Calculated properties

- SrHf<sub>3</sub>N<sub>4</sub> (P6<sub>3</sub>/mmc): r2SCAN lowest optical phonon frequency at Γ 43 cm⁻¹, highest zone-centre vibrational wavenumber excluding the longitudinal-optical (LO) shift 581 cm⁻¹
- SrLaMnNbO<sub>6</sub> (P2<sub>1</sub>): r2SCAN lowest optical phonon frequency at Γ 84 cm⁻¹